tetragonal RhCo2Ru2Al5 (space group P4/mmm) by MACE-MPA-0 (machine-learned potential) → unit cell volume 128.3 Å³, number of formula units Z 1, volume per atom 12.83 Å³
orthorhombic NaSnBr3 (space group Cmc21) by LDA → volume of the conventional unit cell 589.3 Å³, number of atoms in the cell 20
orthorhombic Sc4Sb3S (space group Cmmm) by r2SCAN+rVV10 → unit cell volume (16 atoms) 372.5 Å³
orthorhombic Hf2ZrRu3Ge2Si (space group Amm2) by r2SCAN+SOC → unit cell volume 288.0 Å³, number of formula units Z 2
cubic CaCdAgIn (space group F-43m) by r²SCAN → unit cell volume (16 atoms) 360.5 Å³, volume per atom 22.53 Å³
Mo5S6Se4 (space group Cm) by PET-MAD-S 1.6+D3(BJ) (machine-learned potential) → volume of the unit cell 567.9 Å³, number of atoms in the cell 30
hexagonal PbTe (space group P63/mmc) by HSE → unit cell volume 140.6 Å³, number of atoms in the cell 4, volume per atom 35.15 Å³
CsAlMo2O8 (space group P-3m1) by r2SCAN+U → cell volume 217.7 Å³, number of formula units Z 1, volume per atom 18.14 Å³
tetragonal Fe2RuCd3 (space group P4/mmm) by r²SCAN → unit-cell volume 99.12 Å³, number of formula units Z 1, volume per atom 16.52 Å³
LuCoO3 perovskite by PBE+U → unit cell volume 201.0 Å³, number of atoms in the cell 20, volume per atom 10.05 Å³
rhombohedral Rb4MgCl6 (space group R-3c) by r2SCAN+rVV10 → unit cell volume (hexagonal axes) 1993 Å³, number of atoms in the cell 66, volume per atom 30.19 Å³
orthorhombic Pr2Al2Ge (space group Cmcm) by r²SCAN → conventional cell volume 496.0 Å³, number of formula units Z 4, volume per atom 24.80 Å³
monoclinic Cs5HBr3F (space group Cm) by PBEsol+D3(BJ) → unit cell volume (20 atoms) 720.5 Å³
hexagonal MnV2S3 (space group P63/mcm) by r²SCAN → unit cell volume (Z = 2) 194.4 Å³, volume per atom 16.20 Å³
trigonal Sr3Ag2Zn2As4 (space group P-3m1) by r²SCAN → cell volume 264.5 Å³, number of atoms in the cell 11, volume per atom 24.05 Å³
trigonal ZrSSe (space group P3m1) by r2SCAN+D3(BJ) → cell volume V 216.9 Å³, number of formula units Z 3